Simulation summary

PBEsol gives Zr3Ni4Ge4 in Immm a unit-cell volume of 323.9 Å³, a number of atoms in the cell of 22 and a volume per atom of 14.72 Å³.

LDA predicts that MoTiCN in Cm, no. 8 has a unit-cell volume (24 atoms) of 251.2 Å³.

r2SCAN gives Nb3W5 in R32, no. 155 a unit-cell volume (hexagonal axes) of 405.3 Å³ and a number of atoms in the cell of 24.

r²SCAN+rVV10 gives ZrHg4Cl6 in P-31m, no. 162 a unit-cell volume of 265.5 Å³ and a number of formula units Z of 1.